We ran r²SCAN on AcPd2Al3 (P6/mmm) and found that its average QTAIM atomic volume of Ac is 24.3 Å^3, its average QTAIM atomic volume of Pd is 24.8 Å^3 and its average QTAIM atomic volume of Al is 14.2 Å^3.
We ran r²SCAN+rVV10 on C$_{17}$H$_{13}$NO$_3$ (P-1) and found that its average QTAIM atomic volume of C is 9.9 Å^3, its average QTAIM atomic volume of H is 6.5 Å^3, its average QTAIM atomic volume of O is 15.7 Å^3 and its average QTAIM atomic volume of N is 16.1 Å^3.
We ran r²SCAN on tantalum niobium iron boride (TaNb$_2$Fe$_5$B$_2$) (P4/mbm) and found that its average QTAIM atomic volume of Ta is 13.7 Å^3, its average QTAIM atomic volume of Nb is 12.8 Å^3, its average QTAIM atomic volume of Fe is 11.7 Å^3 and its average QTAIM atomic volume of B is 8.4 Å^3.
When Ni$_8$Zn intermetallic (I4/mmm) is calculated with r²SCAN, the average QTAIM atomic volume of Ni is 10.8 Å^3 and the average QTAIM atomic volume of Zn is 10.3 Å^3.
We ran r²SCAN on Pd$_{14}$AuAl intermetallic (Amm2) and found that its average QTAIM atomic volume of Pd is 15.4 Å^3, its average QTAIM atomic volume of Au is 17.9 Å^3 and its average QTAIM atomic volume of Al is 7.1 Å^3.
We ran r²SCAN on YbAu$_3$Ga$_7$ intermetallic (R-3c) and found that its average QTAIM atomic volume of Yb is 16.6 Å^3, its average QTAIM atomic volume of Au is 24.1 Å^3 and its average QTAIM atomic volume of Ga is 16.0 Å^3.
We ran r²SCAN+rVV10 on C$_{19}$H$_{13}$ClN$_2$O$_2$ (P-1) and found that its average QTAIM atomic volume of C is 10.3 Å^3, its average QTAIM atomic volume of H is 6.3 Å^3, its average QTAIM atomic volume of O is 18.6 Å^3, its average QTAIM atomic volume of N is 10.1 Å^3 and its average QTAIM atomic volume of Cl is 30.1 Å^3.
When La$_2$Pd$_3$CuZn$_4$ intermetallic (P-4m2) is calculated with r²SCAN, the average QTAIM atomic volume of La is 22.4 Å^3, the average QTAIM atomic volume of Pd is 22.5 Å^3, the average QTAIM atomic volume of Cu is 16.6 Å^3 and the average QTAIM atomic volume of Zn is 15.6 Å^3.
When Ti4InGaC2 (P-6m2) is calculated with r²SCAN, the average QTAIM atomic volume of Ti is 9.9 Å^3, the average QTAIM atomic volume of In is 25.5 Å^3, the average QTAIM atomic volume of Ga is 22.4 Å^3 and the average QTAIM atomic volume of C is 13.4 Å^3.
When La$_8$CoRhAu$_2$ intermetallic (P2/m) is calculated with r²SCAN, the average QTAIM atomic volume of La is 29.3 Å^3, the average QTAIM atomic volume of Co is 28.3 Å^3, the average QTAIM atomic volume of Rh is 34.7 Å^3 and the average QTAIM atomic volume of Au is 40.7 Å^3.
When Hg$_3$HfO$_2$F$_6$ (R-3m) is calculated with r²SCAN+rVV10, the average QTAIM atomic volume of Hg is 19.3 Å^3, the average QTAIM atomic volume of Hf is 9.5 Å^3, the average QTAIM atomic volume of O is 13.9 Å^3 and the average QTAIM atomic volume of F is 13.6 Å^3.
When Ba$_2$Pt$_4$ZnGa$_3$ intermetallic (P-4m2) is calculated with r²SCAN, the average QTAIM atomic volume of Ba is 23.9 Å^3, the average QTAIM atomic volume of Pt is 25.5 Å^3, the average QTAIM atomic volume of Zn is 14.5 Å^3 and the average QTAIM atomic volume of Ga is 15.0 Å^3.
We ran r²SCAN on K$_3$UO$_2$F$_5$ (I4$_1$/a) and found that its average QTAIM atomic volume of K is 19.5 Å^3, its average QTAIM atomic volume of U is 13.9 Å^3, its average QTAIM atomic volume of O is 18.5 Å^3 and its average QTAIM atomic volume of F is 15.8 Å^3.
When NiIrZnGa intermetallic (F-43m) is calculated with r²SCAN, the average QTAIM atomic volume of Ni is 11.5 Å^3, the average QTAIM atomic volume of Ir is 19.0 Å^3, the average QTAIM atomic volume of Zn is 10.1 Å^3 and the average QTAIM atomic volume of Ga is 10.8 Å^3.
When CaPd$_2$ intermetallic (P6$_3$/mmc) is calculated with r²SCAN, the average QTAIM atomic volume of Ca is 13.6 Å^3 and the average QTAIM atomic volume of Pd is 21.4 Å^3.
When Sc$_4$Pd$_2$In$_5$ intermetallic (P2/m) is calculated with r²SCAN, the average QTAIM atomic volume of Sc is 12.1 Å^3, the average QTAIM atomic volume of Pd is 23.4 Å^3 and the average QTAIM atomic volume of In is 27.9 Å^3.
When potassium barium vanadium sulfide (K$_4$BaV$_2$S$_8$) (Ibam) is calculated with r²SCAN+rVV10, the average QTAIM atomic volume of K is 21.5 Å^3, the average QTAIM atomic volume of Ba is 26.1 Å^3, the average QTAIM atomic volume of V is 9.6 Å^3 and the average QTAIM atomic volume of S is 33.8 Å^3.
We ran r²SCAN+rVV10 on C$_3$H$_{10}$N$_{10}$O$_2$ (P-1) and found that its average QTAIM atomic volume of C is 6.3 Å^3, its average QTAIM atomic volume of H is 3.7 Å^3, its average QTAIM atomic volume of O is 15.5 Å^3 and its average QTAIM atomic volume of N is 12.5 Å^3.
We ran r²SCAN+rVV10 on Ba2La2Bi2P (I4/mmm) and found that its average QTAIM atomic volume of Ba is 35.0 Å^3, its average QTAIM atomic volume of La is 25.2 Å^3, its average QTAIM atomic volume of Bi is 63.7 Å^3 and its average QTAIM atomic volume of P is 29.7 Å^3.
When calcium lanthanum sulfide (Ca$_2$LaS$_3$) (Immm) is calculated with r²SCAN, the average QTAIM atomic volume of Ca is 13.6 Å^3, the average QTAIM atomic volume of La is 22.1 Å^3 and the average QTAIM atomic volume of S is 31.4 Å^3.
When Y$_4$PtBi intermetallic (P2$_1$/m) is calculated with r²SCAN, the average QTAIM atomic volume of Y is 21.2 Å^3, the average QTAIM atomic volume of Pt is 40.4 Å^3 and the average QTAIM atomic volume of Bi is 45.5 Å^3.
When BaRh$_2$AsP (Cmcm) is calculated with r²SCAN, the average QTAIM atomic volume of Ba is 26.2 Å^3, the average QTAIM atomic volume of Rh is 17.6 Å^3, the average QTAIM atomic volume of As is 22.4 Å^3 and the average QTAIM atomic volume of P is 19.6 Å^3.
When Sr$_3$CaAu$_4$ intermetallic (Im-3m) is calculated with r²SCAN, the average QTAIM atomic volume of Sr is 19.0 Å^3, the average QTAIM atomic volume of Ca is 15.0 Å^3 and the average QTAIM atomic volume of Au is 35.2 Å^3.
We ran r²SCAN on europium tin sulfide (Eu$_5$Sn$_3$S$_{12}$) (Pmc2$_1$) and found that its average QTAIM atomic volume of Eu is 18.6 Å^3, its average QTAIM atomic volume of Sn is 15.3 Å^3 and its average QTAIM atomic volume of S is 26.9 Å^3.